HSE06 + spin-orbit coupling predicts that holes in Ag2BeSnS4 (I-42m) has a (PF/τ)_max (300 K) of 16 ×10¹⁰ W/(m K² s), a (PF/τ)_max (600 K) of 38 ×10¹⁰ W/(m K² s) and a (PF/τ)_max (900 K) of 54 ×10¹⁰ W/(m K² s). r²SCAN + spin-orbit coupling gives electron transport in silver tetrachloropalladate (Cmce, orthorhombic) (remark: The undoped crystal's own electrons and holes change the coefficient by 10 μV/K or more up to 10¹⁹ per cm³ at 900 K, and the second set's often at heavier doping and lower temperature too. Those values, of which some even have their sign reversed, hang on the gap, and on giving electrons and holes the same relaxation time. r2SCAN usually makes a gap too narrow. HSE06 gives these bands a gap of 2.32 eV) a (PF/τ)_max (300 K) of 9.5 ×10¹⁰ W/(m K² s), a (PF/τ)_max (600 K) of 9.4 ×10¹⁰ W/(m K² s) and a (PF/τ)_max (900 K) of 7.6 ×10¹⁰ W/(m K² s). r²SCAN + spin-orbit coupling predicts that electron transport in Ag2HgGeTeSe3 (Cm, monoclinic) (remark: The undoped crystal's own electrons and holes change the coefficient by 10 μV/K or more up to 10¹⁸ per cm³ at 300 K, up to 10¹⁹ at 600 K and up to 10¹⁹ at 900 K, and the second set's often at heavier doping and lower temperature too. Those values hang on the gap, and on giving electrons and holes the same relaxation time. r2SCAN usually makes a gap too narrow. HSE06 gives these bands a gap of 0.35 eV) has a (PF/τ)_max (300 K) of 3.5 ×10¹⁰ W/(m K² s), a (PF/τ)_max (600 K) of 12 ×10¹⁰ W/(m K² s) and a (PF/τ)_max (900 K) of 24 ×10¹⁰ W/(m K² s). HSE06 + spin-orbit coupling predicts that electron transport in BiScTe3 (R3m, rhombohedral) has a (PF/τ)_max (300 K) of 2.4 ×10¹⁰ W/(m K² s), a (PF/τ)_max (600 K) of 6.6 ×10¹⁰ W/(m K² s) and a (PF/τ)_max (900 K) of 10 ×10¹⁰ W/(m K² s). HSE06 + spin-orbit coupling predicts that holes in BaAl2Te4 (P4/nbm, tetragonal) has a (PF/τ)_max (300 K) of 7.3 ×10¹⁰ W/(m K² s), a (PF/τ)_max (600 K) of 19 ×10¹⁰ W/(m K² s) and a (PF/τ)_max (900 K) of 27 ×10¹⁰ W/(m K² s). r²SCAN + spin-orbit coupling predicts that holes in β-K2Te2 (P63/mmc) (remark: The undoped crystal's own electrons and holes change the coefficient by 10 μV/K or more up to 10¹⁹ per cm³ at 900 K, and the second set's often at heavier doping and lower temperature too. Those values hang on the gap, and on giving electrons and holes the same relaxation time. r2SCAN usually makes a gap too narrow. HSE06 gives these bands a gap of 1.19 eV) has a (PF/τ)_max (300 K) of 2.7 ×10¹⁰ W/(m K² s). r²SCAN + spin-orbit coupling predicts that electron transport in NASICON-type NaSn2(PO4)3 (R-3, rhombohedral) has a (PF/τ)_max (300 K) of 3.0 ×10¹⁰ W/(m K² s), a (PF/τ)_max (600 K) of 8.1 ×10¹⁰ W/(m K² s) and a (PF/τ)_max (900 K) of 15 ×10¹⁰ W/(m K² s). r²SCAN + spin-orbit coupling predicts that electron transport in Ba2LaAg5S6 (C2/m, monoclinic) has a (PF/τ)_max (300 K) of 4.6 ×10¹⁰ W/(m K² s), a (PF/τ)_max (600 K) of 10 ×10¹⁰ W/(m K² s) and a (PF/τ)_max (900 K) of 16 ×10¹⁰ W/(m K² s). r²SCAN + spin-orbit coupling predicts that holes in SrO2 (C2/c) has a (PF/τ)_max (300 K) of 30 ×10¹⁰ W/(m K² s), a (PF/τ)_max (600 K) of 37 ×10¹⁰ W/(m K² s) and a (PF/τ)_max (900 K) of 37 ×10¹⁰ W/(m K² s). r²SCAN + spin-orbit coupling gives electron transport in Ba2CdB6O12 (R-3, rhombohedral) a (PF/τ)_max (300 K) of 3.1 ×10¹⁰ W/(m K² s), a (PF/τ)_max (600 K) of 8.6 ×10¹⁰ W/(m K² s) and a (PF/τ)_max (900 K) of 15 ×10¹⁰ W/(m K² s). r²SCAN + spin-orbit coupling predicts that holes in InPSe3S (P1, triclinic) has a peak τ-scaled power factor σS²/τ at 300 K under the constraint abs(S) ≥ 100 μV K⁻¹ of 7.6 ×10¹⁰ W/(m K² s). r²SCAN + spin-orbit coupling predicts that electrons in Na3AlAs2 (Ibam) has a (PF/τ)_max (300 K) of 5.4 ×10¹⁰ W/(m K² s), a (PF/τ)_max (600 K) of 19 ×10¹⁰ W/(m K² s) and a (PF/τ)_max (900 K) of 38 ×10¹⁰ W/(m K² s). HSE06 + spin-orbit coupling gives electron transport in LiNbO3-type zinc metagermanate (R3c, rhombohedral) a (PF/τ)_max (300 K) of 2.1 ×10¹⁰ W/(m K² s), a (PF/τ)_max (600 K) of 5.9 ×10¹⁰ W/(m K² s) and a (PF/τ)_max (900 K) of 11 ×10¹⁰ W/(m K² s). r²SCAN + spin-orbit coupling predicts that holes in Ag2CuAsSe4 (I-4, tetragonal) (remark: The undoped crystal's own electrons and holes change the coefficient by 10 μV/K or more up to 10¹⁹ per cm³ at 300 K, up to 10²⁰ at 600 K and up to 10²⁰ at 900 K, and the second set's often at heavier doping and lower temperature too. Those values, of which some even have their sign reversed, hang on the gap, and on giving electrons and holes the same relaxation time. r2SCAN can close a real gap. HSE06 gives these bands a gap of 0.41 eV) has a peak τ-scaled power factor σS²/τ at 300 K under the constraint abs(S) ≥ 100 μV K⁻¹ of 10 ×10¹⁰ W/(m K² s). r²SCAN + spin-orbit coupling predicts that electron transport in hydrophilite (calcium chloride) has a (PF/τ)_max (300 K) of 10 ×10¹⁰ W/(m K² s), a (PF/τ)_max (600 K) of 33 ×10¹⁰ W/(m K² s) and a (PF/τ)_max (900 K) of 56 ×10¹⁰ W/(m K² s). r²SCAN + spin-orbit coupling gives electrons in CaCd2Sb2 (P-3m1) (remark: The undoped crystal's own electrons and holes change the coefficient by 10 μV/K or more up to 10¹⁸ per cm³ at 600 K and up to 10¹⁹ at 900 K, and the second set's often at heavier doping and lower temperature too. Those values hang on the gap, and on giving electrons and holes the same relaxation time. r2SCAN usually makes a gap too narrow. HSE06 gives these bands a gap of 0.56 eV) a (PF/τ)_max (300 K) of 14 ×10¹⁰ W/(m K² s), a (PF/τ)_max (600 K) of 40 ×10¹⁰ W/(m K² s) and a (PF/τ)_max (900 K) of 70 ×10¹⁰ W/(m K² s). HSE06 + spin-orbit coupling gives electron transport in Mg2ZnF6 (Pnnm, orthorhombic) a (PF/τ)_max (600 K) of 8.7 ×10¹⁰ W/(m K² s) and a (PF/τ)_max (900 K) of 16 ×10¹⁰ W/(m K² s). r²SCAN + spin-orbit coupling gives electron transport in BaSrBiSbO6 (R3, rhombohedral) a peak τ-scaled power factor σS²/τ at 300 K under the constraint abs(S) ≥ 100 μV K⁻¹ of 8.7 ×10¹⁰ W/(m K² s). r²SCAN + spin-orbit coupling predicts that electron transport in In2HfS3 (P21/m, monoclinic) (remark: The undoped crystal's own electrons and holes change the coefficient by 10 μV/K or more up to 10¹⁹ per cm³ at 300 K, up to 10²⁰ at 600 K and up to 10²⁰ at 900 K, and the second set's often at heavier doping and lower temperature too. Those values hang on the gap, and on giving electrons and holes the same relaxation time. r2SCAN usually makes a gap too narrow. HSE06 gives these bands a gap of 0.11 eV) has a peak τ-scaled power factor σS²/τ at 300 K under the constraint abs(S) ≥ 100 μV K⁻¹ of 7.7 ×10¹⁰ W/(m K² s) and a peak τ-scaled power factor σS²/τ at 600 K under the constraint abs(S) ≥ 100 μV K⁻¹ of 27 ×10¹⁰ W/(m K² s). HSE06 + spin-orbit coupling gives electron transport in Li4MoO5 (P-1, triclinic) a (PF/τ)_max (300 K) of 15 ×10¹⁰ W/(m K² s), a (PF/τ)_max (600 K) of 18 ×10¹⁰ W/(m K² s) and a (PF/τ)_max (900 K) of 17 ×10¹⁰ W/(m K² s). HSE06 + spin-orbit coupling predicts that holes in 6R-CaGe2 (R-3m) has a (PF/τ)_max (300 K) of 0.72 ×10¹⁰ W/(m K² s). HSE06 + spin-orbit coupling gives electron transport in barium zinc pyrophosphate (P-1, triclinic) a (PF/τ)_max (300 K) of 3.0 ×10¹⁰ W/(m K² s), a (PF/τ)_max (600 K) of 8.3 ×10¹⁰ W/(m K² s) and a (PF/τ)_max (900 K) of 15 ×10¹⁰ W/(m K² s). HSE06 + spin-orbit coupling gives electron transport in Ca2LaTaN4 (Pmn21, orthorhombic) a peak τ-scaled power factor σS²/τ at 600 K under the constraint abs(S) ≥ 100 μV K⁻¹ of 16 ×10¹⁰ W/(m K² s). HSE06 + spin-orbit coupling predicts that holes in bowieite (rhodium(III) sulfide) has a peak τ-scaled power factor σS²/τ at 300 K under the constraint abs(S) ≥ 100 μV K⁻¹ of 3.2 ×10¹⁰ W/(m K² s). r²SCAN + spin-orbit coupling predicts that holes in AgScTe2 (P-3m1, trigonal) (remark: The undoped crystal's own electrons and holes change the coefficient by 10 μV/K or more up to 10¹⁸ per cm³ at 300 K, up to 10¹⁹ at 600 K and up to 10²⁰ at 900 K, and the second set's often at heavier doping and lower temperature too. Those values hang on the gap, and on giving electrons and holes the same relaxation time. r2SCAN usually makes a gap too narrow. HSE06 gives these bands a gap of 0.52 eV) has a peak τ-scaled power factor σS²/τ at 300 K under the constraint abs(S) ≥ 100 μV K⁻¹ of 2.0 ×10¹⁰ W/(m K² s). r²SCAN + spin-orbit coupling gives holes in Ca6Si2NF (Fm-3m, cubic) (remark: The undoped crystal's own electrons and holes change the coefficient by 10 μV/K or more up to 10¹⁸ per cm³ at 600 K and up to 10¹⁹ at 900 K, and the second set's often at heavier doping and lower temperature too. Those values hang on the gap, and on giving electrons and holes the same relaxation time. r2SCAN usually makes a gap too narrow. HSE06 gives these bands a gap of 0.66 eV) a (PF/τ)_max (300 K) of 9.8 ×10¹⁰ W/(m K² s), a (PF/τ)_max (600 K) of 27 ×10¹⁰ W/(m K² s) and a (PF/τ)_max (900 K) of 49 ×10¹⁰ W/(m K² s). r²SCAN + spin-orbit coupling predicts that electrons in Sr3P4 (Fdd2) (remark: The undoped crystal's own electrons and holes change the coefficient by 10 μV/K or more up to 10¹⁸ per cm³ at 900 K, and the second set's often at heavier doping and lower temperature too. Those values hang on the gap, and on giving electrons and holes the same relaxation time. r2SCAN usually makes a gap too narrow. HSE06 gives these bands a gap of 1.49 eV) has a (PF/τ)_max (300 K) of 11 ×10¹⁰ W/(m K² s), a (PF/τ)_max (600 K) of 27 ×10¹⁰ W/(m K² s) and a (PF/τ)_max (900 K) of 39 ×10¹⁰ W/(m K² s). HSE06 + spin-orbit coupling predicts that electron transport in CdGa4P4S (R3m, rhombohedral) has a (PF/τ)_max (300 K) of 25 ×10¹⁰ W/(m K² s), a (PF/τ)_max (600 K) of 55 ×10¹⁰ W/(m K² s) and a (PF/τ)_max (900 K) of 92 ×10¹⁰ W/(m K² s). HSE06 + spin-orbit coupling gives holes in olivine-type CaYGaO4 (Pnma) a (PF/τ)_max (300 K) of 18 ×10¹⁰ W/(m K² s), a (PF/τ)_max (600 K) of 24 ×10¹⁰ W/(m K² s) and a (PF/τ)_max (900 K) of 25 ×10¹⁰ W/(m K² s). r²SCAN + spin-orbit coupling gives holes in Ba(ClO4)2·3H2O (P63/m, hexagonal) (remark: The holes are so heavy that they may hop rather than move in bands, which the calculation assumes) a (PF/τ)_max (300 K) of 10 ×10¹⁰ W/(m K² s) and a (PF/τ)_max (600 K) of 9.0 ×10¹⁰ W/(m K² s). r²SCAN + spin-orbit coupling predicts that holes in InSbS3 (Pnma, orthorhombic) has a (PF/τ)_max (300 K) of 24 ×10¹⁰ W/(m K² s), a (PF/τ)_max (600 K) of 37 ×10¹⁰ W/(m K² s) and a (PF/τ)_max (900 K) of 47 ×10¹⁰ W/(m K² s). r²SCAN + spin-orbit coupling predicts that electron transport in Ca5Mo2N7 (P-1, triclinic) has a (PF/τ)_max (300 K) of 6.8 ×10¹⁰ W/(m K² s) and a (PF/τ)_max (600 K) of 11 ×10¹⁰ W/(m K² s).